Compound, Symmetry, System, Functional, Remark, Result
InAl2NP2, Imm2, -, DFT-r2SCAN, -, mean atomic volume 18.3 A^3/atom
triclinic Cu2ZnSnSe3S, "P1, No. 1", "Eu dopant on a Cu site, on the 1a site, fractional coordinates 0.3, 0.76, 0.53", r²SCAN with HSE06 band edges, further charges may be stable, number of unpaired electrons in the +1 charge state 7
trigonal barium calcium niobium oxide (Ba3CaNb2O9), "P-3m1, No. 164", "(10-10) surface, outermost layer a half-occupied layer of BaCaO, subsurface 2 O, from the bulk band edges", DFT-HSE06, -, surface ionization energy 4.96 eV
trigonal HfTeS, "P3m1, No. 156", -, r²SCAN+rVV10, -, 5d-projected local density of states at the Fermi level per eV per hafnium atom 0.071; 5s-projected local density of states at the Fermi level per eV per tellurium atom 0.001; 5p-projected local density of states at the Fermi level per eV per tellurium atom 0.013; 3p-projected local density of states at the Fermi level per eV per sulfur atom 0.017
cubic NaClO3, -, n-type carriers, HSE06 with spin–orbit coupling, "The electrons are so heavy that they may hop rather than move in bands, which the calculation assumes", thermopower S with 1e+18 carriers/cm³ at 600 K -850 μV/K; thermopower S with 1e+19 carriers/cm³ at 600 K -651 μV/K; thermopower S with 1e+20 carriers/cm³ at 600 K -453 μV/K; thermopower S with 1e+21 carriers/cm³ at 600 K -253 μV/K
tetragonal calcium copper nitride (CaCuN), "P42/mmc, No. 131", -, r²SCAN with spin–orbit coupling, "The undoped crystal's own electrons and holes change the coefficient by 10 μV/K or more up to 10¹⁹ per cm³ at 600 K and up to 10²⁰ at 900 K, and the second set's often at heavier doping and lower temperature too. Those values, of which some even have their sign reversed, hang on the gap, and on giving electrons and holes the same relaxation time. r2SCAN usually makes a gap too narrow. HSE06 gives these bands a gap of 1.36 eV", Seebeck coefficient α at 300 K without doping -540 μV/K; Seebeck coefficient α at 600 K without doping -274 μV/K; Seebeck coefficient α at 900 K without doping -185 μV/K
tetragonal yttrium aluminum silicide (YAlSi), "P4/nmm, No. 129", -, DFT-PBEsol, -, ρ × λ parallel to the c axis 14.28 10⁻¹⁶ Ω m²
rhombohedral bismuth cadmium protactinium oxide (BiCd2PaO6), "R3, No. 146", -, DFT-r2SCAN, -, electron effective mass in the ab plane 7.7 mₑ; effective electron mass in the c direction 16 mₑ
monoclinic thallium ruthenium oxide (TlRuO4), "P21/c, No. 14", -, r²SCAN+U, -, maximum local magnetic moment 1.48 Bohr magnetons; spontaneous magnetization 0.00 T; energy of the lowest non-ferromagnetic order relative to the ferromagnetic state -102 meV per magnetic atom
monoclinic sodium neptunium fluoride (NaNp2F8), "C2/m, No. 12", -, r²SCAN+U, -, ρλ product along the least favorable axis 476 ×10⁻¹⁶ Ω m²; spin polarization of the current 100 %
rhombohedral Ca-La-Pt compound Ca3LaPt8, "R3m, No. 160", -, DFT-r2SCAN, -, principal EFG component Vzz at the La site 0.19 ×10²¹ V/m²; asymmetry parameter of the electric field gradient at La 0.00; abs(CQ) for La 0.939 MHz; position of the highest-frequency peak in the lanthanum NQR spectrum 0.201 MHz
c-In2O3, -, complex of interstitial F and a Zr dopant on an In site, DFT-r2SCAN, -, ε(+/0) − Ev 0.02 eV